Formula	Space group	Functional	Result
tetragonal LaCu<sub>6</sub>P<sub>2</sub>	P4/mmm	r2SCAN meta-GGA	volume of the conventional unit cell 131.7 Å³; number of formula units Z 1
hexagonal LiNi<sub>2</sub>Si	P6<sub>3</sub>/mmc	DFT (PBEsol)	volume of the conventional unit cell 95.04 Å³; number of atoms in the cell 8
cubic Ba<sub>2</sub>YTaO<sub>6</sub>	Fm-3m	RPBE	unit-cell volume 632.8 Å³; number of formula units Z 4; volume per atom 15.82 Å³
BaTiMnAs2O	Pmmm	PET-OMat-S (machine-learned potential)	unit cell volume 122.5 Å³; number of atoms in the cell 6
monoclinic SbAsSe<sub>2</sub>S	P2<sub>1</sub>/c	r2SCAN+rVV10	volume of the unit cell (20 atoms) 536.6 Å³
laitakarite (Bi<sub>4</sub>Se<sub>3</sub>)	-	rev-vdW-DF2	volume of the unit cell (hexagonal axes, 21 atoms) 644.4 Å³; volume per atom 30.69 Å³
Sr4Ca2SnGeSe8	C2/m	MACE-MPA-0 (machine-learned potential)	unit cell volume 920.3 Å³; number of formula units Z 2
tetragonal KScRu<sub>2</sub>O<sub>6</sub>	I-42m	SevenNet-l3i5 (machine-learned potential)	cell volume V (20 atoms) 234.3 Å³
trigonal KBa<sub>2</sub>CrTa<sub>2</sub>O<sub>9</sub>	P-3m1	r2SCAN meta-GGA	conventional cell volume 194.7 Å³; number of atoms in the cell 15
rhombohedral La<sub>5</sub>Rh<sub>3</sub>Se<sub>2</sub>	R-3m	r2SCAN meta-GGA	unit cell volume (hexagonal axes, Z = 3) 812.1 Å³
orthorhombic TiPd martensite	-	AM05	unit cell volume 60.21 Å³; number of formula units Z 2; volume per atom 15.05 Å³
fcc W	-	r2SCAN meta-GGA	unit cell volume (4 atoms) 64.04 Å³
Pt4Pb	I4/m	LAK	conventional cell volume 179.1 Å³; number of formula units Z 2
BiSeBr	P21/m	HSE06+D3	unit cell volume (Z = 2) 200.0 Å³
Ni2SnSb	P-6m2	r2SCAN meta-GGA	cell volume V 67.96 Å³; number of atoms in the cell 4
Ba3LaBi2	Immm	DFT (PBE)	volume of the unit cell 516.0 Å³; number of formula units Z 2; volume per atom 43.00 Å³